First-principles data

Os₂B (space group P6₃/mmc)
functional: DFT (r2SCAN)
bulk modulus: 388 GPa

dibarium germanate (Ba₂GeO₄) (space group P2₁/c), V_{Ge}, in the growth that favours it most
functional: r2SCAN with HSE06 band edges
remark: further charges may be stable
formation energy with Fermi level in mid gap: 2.63 eV

diantimony trisulfide (Sb₂S₃) (space group C2/m), N_{S}, site 4i at 0.15 0 0.17
functional: r2SCAN+rVV10 with HSE06 band edges
remark: further charges may be stable
transition level above valence band (+1/-1): 0.15 eV
transition level below conduction band (+1/-1): 1.62 eV

Co3Ni3Sn2 (space group Pm)
functional: DFT (PBEsol)
net magnetic moment: 0.46 μB/atom